First-principles data

| formula | space group | functional | result |
|---|---|---|---|
| cubic potassium bismuthide | No. 225 | r2SCAN+rVV10 | electron density of states mass 0.11 m_e; effective density of conduction states at 300 K 9.6e+17 per cm³; distance to the next conduction band 2.31 eV; hole mass 4.7 m_e; hole density of states mass 11 m_e; effective density of valence states at 300 K 9.7e+20 per cm³ |
| Cs3Ag2CdF9 | P-3m1 | r²SCAN | electron density of states mass 2.4 m_e; effective density of conduction states at 300 K 9.5e+19 per cm³; distance to the next conduction band of its spin 0.00 eV; hole mass 0.99 m_e; hole density of states mass 1.6 m_e; effective density of valence states at 300 K 5.3e+19 per cm³ |
| C$_{12}$H$_{15}$NO | No. 4 | r2SCAN+rVV10 | electron density of states mass 14 m_e; effective density of conduction states at 300 K 1.3e+21 per cm³; distance to the next conduction band 0.04 eV; hole mass 6.4 m_e; hole density of states mass 10 m_e; effective density of valence states at 300 K 8.1e+20 per cm³ |
| Ca1 Cl6 Li2 Sr1 | No. 146 | r2SCAN+rVV10 | electron density of states mass 0.47 m_e; effective density of conduction states at 300 K 8e+18 per cm³; distance to the next conduction band 0.64 eV; hole mass 3.7 m_e; hole density of states mass 4.3 m_e; effective density of valence states at 300 K 2.3e+20 per cm³ |